r²SCAN run on Ca5Mg3 intermetallic (Cmmm) finished: reflectivity (450 nm) = 56 %, reflectivity (550 nm) = 65 %, reflectivity (633 nm) = 79 %, reflectivity (650 nm) = 81 %